Simulation summary

* monoclinic S1 Se5 Sn6 in C2/m, No. 12: DFT (PBEsol) volume of the conventional unit cell 621.0 Å³, number of formula units Z 2
* Nb2CrRu in Fm-3m: PET-OMAD-S (machine-learned potential) volume of the conventional unit cell 239.2 Å³, number of atoms in the cell 16